First-principles data

r2SCAN+rVV10 predicts that amorphous 93.6ZrO2-6.4Y2O3 (mol%) (remark: a learned potential made the glass) has a harmonic heat capacity (500 K) of 0.540 J/(g K) and a harmonic heat capacity (600 K) of 0.557 J/(g K).
r2SCAN meta-GGA predicts that hexagonal Ca₂Zn₆Sn₃ [P6̄2m, No. 189] (remark: metallic, and in good metals electrons carry most of the heat) has a bulk over shear modulus of 2.16, a longitudinal sound speed of 3.87 km/s, a transverse sound speed of 2.07 km/s, a mean sound speed of 2.31 km/s, a Debye temperature of 247 K and a minimum lattice thermal conductivity of 0.57 W/(m K).
r2SCAN meta-GGA predicts that trigonal Ag₂TiF₈ [P3̄m1, No. 164] has an electron effective mass of 1.10 electron masses.
rVV10 gives LaAgAuGa2 [P4/nmm] a formation energy of -0.49 eV per atom.
r2SCAN meta-GGA predicts that Sr2SeO5 [I4mm] has a powder d of 0.59 pm/V, a largest d with pump and harmonic polarised alike of 0.63 pm/V and a Miller ratio of 0.062 pm/V.
HSE06 with spin-orbit coupling gives rhombohedral SnBiAsS [R3m, No. 160] a band gap with spin-orbit coupling in HSE06 of 0.00 eV.
r2SCAN shifted to the HSE06 gap predicts that orthorhombic BiCuO₃ [Pnma, No. 62] has a computed onset above band gap of 0.06 eV, an onset of direct absorption at 10 per μm of 1.70 eV, a direct absorption at 589 nm of 16 per μm and an efficiency of an ideal solar cell 0.5 μm thick by direct absorption of 28.5 %.
r2SCAN with HSE06 band edges predicts that Cr_Ge in α-quartz germanium oxide has a zero phonon line (electron capture at charge +1) of 2.90 eV.
r2SCAN+SOC predicts that Y2MnAl3 [R-3m] has a magnetic anisotropy constant of -0.19 MJ/m³, a magnetic anisotropy energy of -0.15 meV per magnetic atom and a spin magnetisation of 0.35 T.
r2SCAN+rVV10 predicts that AuMo6Se6 [C2/m] has a unscreened plasma energy of free electrons of 1.44 eV, a least unscreened plasma energy over polarisations of 0.59 eV, a lowest plasmon of 20.69 eV, a sunlight absorbed by an opaque piece of 59 %, a daylight through a 10 nm film of 26 % and a width of hyperbolic range of 0.00 eV.
r2SCAN meta-GGA predicts that monoclinic Cu₃O₂(SO₄) [P2₁, No. 4] has an electron density of states mass of 9.4 m_e, an effective density of conduction states at 300 K of 7.2e+20 per cm³, a distance to the next conduction band of its spin of 0.00 eV, a hole mass of 24 m_e, a hole density of states mass of 21 m_e and an effective density of valence states at 300 K of 2.5e+21 per cm³.
r2SCAN meta-GGA gives monoclinic YSiF₇ [P2₁, No. 4] a bulk modulus of 73 GPa.
PBEsol+DMFT predicts that monoclinic VSn₂TaTe₇Se [Pm, No. 6] (pressurized to 8 GPa) has a largest lasting moment of a d shell in the paramagnet of 0.966 μB, a largest instantaneous moment of a d shell of 2.122 μB and a mass enhancement of the quasiparticles of 1.439.
PET-OMAD-S (machine-learned potential) predicts that cubic VMo [Pm3̄m, No. 221] has a longitudinal speed of sound in a polycrystal of 5.698 km/s, a transverse speed of sound in a polycrystal of 2.417 km/s and an elastic Debye temperature of 337.6 K.
r2SCAN meta-GGA gives triclinic LaTeO₃F [P1̄, No. 2] (uniaxial strain ∥ [100]: +1%) a computed band gap of 4.17 eV.
r2SCAN+rVV10 shifted to the HSE06 gap gives monoclinic Rb₃Dy₂HoS₆ [C2/m, No. 12] a refractive index at 589 nm (perpendicular to the ab plane) of 2.18, a refractive index at 589 nm (along b) of 2.28 and a refractive index at 589 nm (along a) of 2.28.